First-principles data

With rMS-RPBEl, we obtain for CuRhTi (No. 15) a conventional cell volume of 167.0 Å³, a number of atoms in the cell of 12 and a volume per atom of 13.92 Å³.
Calculations on Mo4N3 (No. 166) with PET-MAD-S 1.6 (machine-learned potential) yield a conventional cell volume (hexagonal axes) of 228.1 Å³ and a number of atoms in the cell of 21.
With PET-OMat-S (machine-learned potential), we obtain for Zn2CoFeV8 (No. 139) a conventional cell volume of 316.0 Å³ and a number of atoms in the cell of 24.
Calculations on L10 GaTi with DFT-PBEsol yield a conventional cell volume of 30.41 Å³ and a number of formula units Z of 1.